First-principles data

formula, space group, functional, result
CsNb4O10, C2/m, r²SCAN, total magnetic moment per atom 0.00 μB per atom
Ni8GaSb2, C2/m, r²SCAN, calculated band gap with SOC 0.00 eV